DFT results

Formula	Symmetry	Case	Method	Result	expt.
GaAl2PAs2	I-4m2	+1% axial strain in the [001] direction	PET-MAD-S 1.6 (machine-learned potential)	orientation-averaged phonon thermal conductivity at 300 K 34.13 W m⁻¹ K⁻¹; κ_lat ⊥ c at 300 K 38.51 W m⁻¹ K⁻¹; average lattice thermal conductivity of the isotopically pure crystal at 300 K 34.62 W m⁻¹ K⁻¹	-
CaMg7Se8	F-43m	-	PET-OMAD-S (machine-learned potential)	orientation-averaged phonon thermal conductivity at 300 K 3.603 W m⁻¹ K⁻¹; average lattice thermal conductivity of the isotopically pure crystal at 300 K 3.688 W m⁻¹ K⁻¹	-
Mg3HgS4	P-43m	pressure: 1 GPa	PET-MAD-S 1.6 (machine-learned potential)	orientation-averaged phonon thermal conductivity at 300 K 5.734 W m⁻¹ K⁻¹; average lattice thermal conductivity of the isotopically pure crystal at 300 K 5.867 W m⁻¹ K⁻¹	-
LiGeNO	R3m	-	DFT-r2SCAN	orientation-averaged phonon thermal conductivity at 300 K 72.45 W m⁻¹ K⁻¹; κ_lat ⊥ c at 300 K 98.46 W m⁻¹ K⁻¹; κL,c(300 K) 20.44 W m⁻¹ K⁻¹; average lattice thermal conductivity of the isotopically pure crystal at 300 K 81.83 W m⁻¹ K⁻¹	-
2H-CuAlO2	P6_3/mmc	-	PET-OMat-S (machine-learned potential)	orientation-averaged phonon thermal conductivity at 300 K 45.15 W m⁻¹ K⁻¹; κ_lat ⊥ c at 300 K 43.23 W m⁻¹ K⁻¹; κL,c(300 K) 48.98 W m⁻¹ K⁻¹; average lattice thermal conductivity of the isotopically pure crystal at 300 K 45.79 W m⁻¹ K⁻¹	CuAlO2 (delafossite, R-3m): thermal conductivity 3.5 W/(m K) (298 K)
zinc-blende MgSe	F-43m	-	DFT-PBEsol	orientation-averaged phonon thermal conductivity at 300 K 18.67 W m⁻¹ K⁻¹; average lattice thermal conductivity of the isotopically pure crystal at 300 K 19.98 W m⁻¹ K⁻¹	-
In4P3Bi	P-43m	-	PET-OMat-S+D3(BJ) (machine-learned potential)	orientation-averaged phonon thermal conductivity at 300 K 6.790 W m⁻¹ K⁻¹; average lattice thermal conductivity of the isotopically pure crystal at 300 K 6.804 W m⁻¹ K⁻¹	-